Computed values

rVV10 predicts that ThSi (space group Pnma) has a volume of the conventional unit cell (Z = 4) of 198.9 Å³.